Sr vacancy in SrGa2Ge2O8 (P21/c) was studied in r2SCAN with HSE06 band edges (remark: further charges may be stable), where its emission width at 300 K (electron capture at charge -1) equals 0.70 eV.
Na2Pt (Fm-3m) was studied in PET-MAD-S 1.6+D3(BJ) (machine-learned potential), where its energy of formation equals 0.1 eV/atom.
AlGeLi₃O₅ (Pna2₁, No. 33) was studied in r2SCAN, where its powder d equals 0.31 pm/V, its largest d with pump and harmonic polarised alike equals 0.71 pm/V and its Miller ratio equals 0.057 pm/V.
Within r2SCAN + spin-orbit coupling, p-type conduction in C₇H₄N₃OTl (P1̄, No. 2) (remark: The holes are so heavy that they may hop rather than move in bands, which the calculation assumes) is found to have a Seebeck coefficient at 300 K (doping 1e+18 per cm³) of 688 μV/K, a Seebeck coefficient at 300 K (doping 1e+19 per cm³) of 490 μV/K, a Seebeck coefficient at 300 K (doping 1e+20 per cm³) of 291 μV/K and a Seebeck coefficient at 300 K (doping 1e+21 per cm³) of 93 μV/K.
The (101̄4) surface of F₆NiSn (R3̄, No. 148) (terminated by half a plane of F over half a plane of F and NiSnF₂) was studied in r2SCAN+U, where its surface energy equals 0.8 J/m2.
Within HSE06, a sulfur substitutional on oxygen complexed with an aluminum substitutional on gallium (S_O–Al_Ga) in monoclinic Ga₂O₃ is found to have a binding energy (positive if they attract) (Fermi level at mid-gap) of -0.18 eV, a binding energy (positive if they attract) (Fermi level at the conduction band's bottom) of -0.18 eV and a binding energy (positive if they attract) (between neutral defects) of -0.18 eV.
Within r2SCAN with HSE06 band edges, a zirconium substitutional on lanthanum (Zr_La) in cubic La₂O₃ (Wyck. 8a, frac. coords. 0 0 0, most defect-favoring growth limit) is found to have a formation energy with Fermi level at valence band top (charge +1) of -3.44 eV, a formation energy with Fermi level at valence band top (charge 0) of 0.94 eV and a formation energy with Fermi level at valence band top (charge -1) of 6.18 eV.
C22H32CoN2O10 (P1) was studied in r2SCAN+rVV10, where its field gradient Vzz (Co) equals -13.7 ×10²¹ V/m², its field gradient's asymmetry (Co) equals 0.70, its quadrupole coupling size (Co) equals 139 MHz and its highest NQR line (Co) equals 28.2 MHz.
AgAuTe₂ (C2/m, No. 12) was studied in vdW-DF3-opt1, where its energy of formation equals 0.0 eV/atom.
Mg₂Na₃O₆Tc (C2/m, No. 12) was studied in r2SCAN, where its effective density of valence states at 300 K equals 2.8e+20 per cm³, its distance to the next valence band of its spin equals 0.18 eV and its distance to the valence top of the other spin equals 1.68 eV.
Within r2SCANh, a lead substitutional on calcium (Pb_Ca) in Ca₂O₄Sn (Pbam, No. 55) (substituted fraction x = 1/8) is found to have a theoretical widest gap near the Fermi level of 3.316 eV and a theoretical gap between filled and empty levels of 3.316 eV. Experiment gives undoped Ca2O4Sn (Pbam) a band gap of 5.05 eV.
A bromine substitutional on selenium (Br_Se) in GeK₄Se₄ (P4̄3n, No. 218) (atomic position 24i: 0.1, 0.35, 0.61) was studied in HSE06, where its transition level above valence band (+1/0) equals 1.82 eV, its transition level below conduction band (+1/0) equals 1.42 eV, its transition level above valence band (0/-1) equals 2.28 eV and its transition level below conduction band (0/-1) equals 0.95 eV.
Within r2SCAN, CuNi₂Sc₃Zn₃ (P6̄2m, No. 189) is found to have a wavelength (dip in reflectance) of 700 nm and a reflectance (dip in reflectance) of 52 %.
Within r2SCAN+U, CuCm₂(SO₄)₂(TeO₃)₂ (P1̄, No. 2) is found to have a mean Bader charge (Cu) of 1.27 e, a mean Bader charge (Cm) of 2.27 e, a mean Bader charge (Te) of 2.42 e, a mean Bader charge (S) of 4.08 e and a mean Bader charge (O) of -1.34 e.
Ga5N4As (I-4m2) was studied in PBEsol, where its lowest optical phonon at the zone centre (negative if imaginary) equals 69.46 cm⁻¹.
Within HSE06, L21 AlCrNi₂ is found to have a theoretical band gap of 0.0 eV.